Calculated properties

Crystal & Space group & Functional & Calculated smallest direct gap [eV] \\
\hline
Sc3InN4 & R3m, rhombohedral & PBEsol & 1.809 \\